Computed values

Al$_{4}$Au$_{3}$PdY$_{2}$ in P$\bar{4}$m2, tetragonal by r2SCAN -> main component V$_{zz}$ of the EFG tensor at Y 3.22 ×10²¹ V/m², yttrium electric field gradient (EFG) asymmetry parameter 0.19
MgSr$_{2}$GeN in P4/mmm, tetragonal by r2SCAN -> main component V$_{zz}$ of the EFG tensor at Sr -11.3 ×10²¹ V/m², strontium electric field gradient (EFG) asymmetry parameter 0.22, magnitude of e²qQ/h at the Sr site 83.5 MHz, Sr NQR frequency ν$_{NQR}$ (highest line) 13.9 MHz, main component V$_{zz}$ of the EFG tensor at Mg -6.86 ×10²¹ V/m², magnesium electric field gradient (EFG) asymmetry parameter 0.00